{"formula": "GaPTe2", "sg": "R-3m", "xc": "PET-OMat-S (machine-learned potential)", "wavenumber of the lowest-lying optical phonon at the Brillouin zone centre (negative if imaginary) [cm^-1]": -90.20}
{"formula": "HfRbCsTe3", "sg": "C2/c, No. 15", "xc": "r2SCAN+rVV10", "convex hull distance ΔE_hull [meV atom⁻¹]": 39, "cohesion energy [eV/atom]": 3.80, "volumetric mass density [g/cc]": 5.15, "DFT+SOC formation energy [eV/atom]": -1.162}
{"formula": "Bi2TlLiO6", "sg": "R3, No. 146", "xc": "HSE06", "theoretical Eg [eV]": 1.71}
{"formula": "P6/mmm TaB2(0001) on R3m InSe(0001)", "xc": "r2SCAN+rVV10", "smallest cross-interface atomic separation [Å]": 2.52, "interface dipole [eV]": -0.20}
{"formula": "In2TlK3I6", "sg": "C2/m, No. 12", "xc": "r2SCAN+rVV10", "zz component of the Tl electric-field-gradient tensor in its principal axis system [×10²¹ V/m²]": -0.194, "quadrupole asymmetry parameter for thallium": 0.17, "zz component of the In electric-field-gradient tensor in its principal axis system [×10²¹ V/m²]": -0.056, "quadrupole asymmetry parameter for indium": 0.20, "magnitude of CQ(In) [MHz]": 1.04, "highest In NQR frequency [MHz]": 0.173}
{"formula": "HfZrIn", "sg": "P63/mmc", "xc": "BEEF-vdW", "volume per atom [Å^3/atom]": 22.3}
{"formula": "TaSrO2N", "sg": "Ima2, No. 46", "xc": "r2SCAN shifted to the HSE06 gap", "theoretical absorption threshold measured from the band-gap energy [eV]": 0.01, "direct absorption onset at α = 10 μm⁻¹ [eV]": 2.97, "theoretical maximum power conversion efficiency of a 0.5 μm thick solar cell from direct absorption [%]": 25.7}
{"formula": "Bi2Ca4S", "sg": "I4/mmm, No. 139", "xc": "HSE06", "theoretical Eg [eV]": 1.13}